Within r2SCAN, RbV$_2$O$_4$(IO$_3$)$_3$ [Ima2] is found to have a conventional cell volume (Z = 4) of 1162 Å³ and a volume per atom of 15.29 Å³.
Within r2SCAN, WNi$_3$Cu$_2$ [C2/m] is found to have a unit cell volume (Z = 24) of 1668 Å³.
Sr$_3$Mn$_2$Cu$_2$P$_4$ [P$\bar{3}$m1] was studied in r2SCAN, where its cell volume (Z = 1) equals 229.7 Å³.
Pt$_6$Ag$_2$Zn [Fmmm] was studied in r2SCAN, where its unit-cell volume equals 555.5 Å³ and its number of atoms in the cell equals 36.
Li$_2$VO$_3$ [Fddd] was studied in r2SCAN+U, where its volume of the unit cell (Z = 16) equals 817.0 Å³.
Cs$_3$Ca$_2$NpSe$_6$ [C2/m] was studied in r2SCAN+rVV10, where its unit-cell volume (24 atoms) equals 782.2 Å³.
Pd$_2$Au$_3$Ag$_2$Si$_3$ [P2/m] was studied in PET-OMat-S (machine-learned potential), where its cell volume (Z = 1) equals 172.5 Å³ and its volume per atom equals 17.25 Å³.
Within r2SCAN+rVV10, As$_2$SeS$_2$ [C2] is found to have a volume of the unit cell of 496.0 Å³, a number of formula units Z of 4 and a volume per atom of 24.80 Å³.
Within r2SCAN+U, CoMn2Br6 [Pnnm] is found to have a conventional cell volume (18 atoms) of 472.7 Å³ and a volume per atom of 26.26 Å³.
Within r2SCAN, Sn$_8$Ge$_4$PbSi$_3$ [P3m1] is found to have a volume of the unit cell of 468.1 Å³ and a number of atoms in the cell of 16.
Within PET-MAD-S 1.6 (machine-learned potential), Ta$_2$Nb [P$\bar{3}$m1] is found to have a conventional cell volume (Z = 1) of 54.67 Å³.
Within PBEsol, LiNi$_2$P$_2$ [I4/mmm] is found to have a conventional cell volume (Z = 2) of 126.2 Å³ and a volume per atom of 12.62 Å³.
CuTi$_2$SbO$_6$ [P1] was studied in r2SCAN+rVV10, where its cell volume equals 902.4 Å³ and its number of formula units Z equals 8.
Lu$_2$Sc$_3$O$_7$ [Cm] was studied in r2SCAN, where its cell volume V (24 atoms) equals 278.6 Å³.
Ni$_3$Sn [Pmmn] was studied in MACE-MPA-0 (machine-learned potential), where its volume of the conventional unit cell equals 103.5 Å³, its number of formula units Z equals 2 and its volume per atom equals 12.93 Å³.
C$_7$H$_8$N$_4$O [P2$_1$] was studied in HSE06+D3(BJ) (remark: doubtful: it relaxed to a cell whose proportions differ from the given one's by over 8%), where its cell volume V (Z = 2) equals 376.9 Å³.